Computed values

Formula & Space group & Case & Functional & Remark & Result \\
\hline
YMgIn & P6$_{3}$/mmc, hexagonal & - & r²SCAN & - & free-carrier plasma energy without interband screening 3.14 eV; smallest principal Drude plasma energy ħω_p 2.43 eV; energy of the lowest plasmon mode 11.91 eV; solar absorptance of an opaque sample 47 %; luminous transmittance T$_{lum}$ for a 10 nm thin film 35 %; hyperbolic spectral bandwidth Δ(ħω) 0.00 eV \\
TmCuAs$_{2}$ & P4/nmm, tetragonal & - & r²SCAN & - & plasma frequency ω$_{p}$ 5.47 eV; rms Fermi velocity ⟨v_F²⟩^(1/2) 11.0 ×10⁵ m/s; electrical resistivity times electron MFP 20.1 ×10⁻¹⁶ Ω m²; plasma frequency along the direction where it is lowest 1.26 eV; maximum plasma frequency 6.64 eV; product of resistivity and electron mean free path along the most favourable axis 13.7 ×10⁻¹⁶ Ω m² \\
platinum disulphide (PtS$_{2}$) & P6$_{3}$mc, hexagonal & - & r²SCAN+rVV10 & - & first-neighbor distance r(Pt–S) 2.39 Å \\
NbW$_{4}$Si$_{10}$ & I4/mmm, tetragonal & - & r²SCAN & - & mass density 9.01 g/cc; formation energy with respect to competing phases 20 meV atom⁻¹; cohesive energy 6.00 eV per atom; density of states at the Fermi level 0.15 per eV per atom \\
amorphous Sc2O3 & - & C on O's site & HSE06 & this method failed its lab check; a learned potential made the glass; often metastable & std. dev. of the 0/-1 charge transition level (above VBM, over sites) 0.35 eV \\
barium fluorozirconate (BaZrF$_{6}$) & R-3m, rhombohedral & - & r²SCAN & - & density-of-states mass of conduction electrons 14 m_e; effective DOS N$_{c}$ (T = 300 K) 1.3e+21 cm^-3; splitting between the lowest and second-lowest conduction bands 0.00 eV; m$_{h}$ 3.3 m_e; hole DOS effective mass 4.1 m_e; effective DOS N$_{v}$ (T = 300 K) 2.1e+20 cm^-3 \\
HgPbS$_{2}$ & P-4m2, tetragonal & - & AK13 & - & direction-averaged hole mass m$_{h}$ (harmonic mean) 1.038 m_e \\
BaAg(SeO$_{3}$)$_{2}$ & C2/c, monoclinic & - & r²SCAN & - & mean Ag spin moment together with the spin it induces in its surroundings 1 μB \\
Cs$_{4}$LiMn$_{3}$Br$_{12}$ & Im-3m, cubic & - & HSE06 & - & calculated bandgap E$_{g}$ for a single spin orientation 4.54 eV \\
Au (100) [Fm-3m] on KTaO$_{3}$ (100) [Pm-3m] & - & - & r²SCAN+rVV10 & - & minimum atom–atom distance between film and substrate 3.46 Å; interface dipole 0.941 eV \\
RuCo2CuAl4 & R-3m & neutral Co vacancy, 32-atom cell & HSE06 & - & electronic DOS in a window of about ±0.4 eV centered on the Fermi energy 0.360 states/eV per atom \\
Nb$_{4}$Ru & I4/m, tetragonal & - & PBEsol & - & lowest Γ-point phonon frequency excluding acoustic modes (imaginary reported as negative) 142.5 cm⁻¹ \\
parakeldyshite (Na$_{2}$ZrSi$_{2}$O$_{7}$) & - & absolute temperature 300 K & r²SCAN & - & frequency below which phonons contribute 50% of κ$_{L}$ 69 cm⁻¹; frequency below which phonons contribute 90% of κ$_{L}$ 408 cm⁻¹ \\
Ag$_{2}$O(SeO$_{4}$) & Pnnm, orthorhombic & - & r²SCAN & - & 4d orbital population per Ag atom (occupied states) 9.4; mean energy of the filled silver 4d states measured from the valence band edge -3.13 eV; 4p orbital population per Se atom (occupied states) 1.4; mean energy of the filled selenium 4p states measured from the valence band edge -6.95 eV; 2p orbital population per O atom (occupied states) 4.9; mean energy of the filled oxygen 2p states measured from the valence band edge -3.90 eV \\
K$_{2}$PuAl$_{2}$Sb$_{4}$ & C2/m, monoclinic & - & r²SCAN+rVV10 & - & modulus of the aluminum nuclear quadrupole coupling e²Qq/h 2.89 MHz; highest NQR transition frequency for Al 0.862 MHz \\
SrZrSiO$_{5}$ & C2/c, monoclinic & - & r²SCAN & - & electron band mass 1.40 m_e \\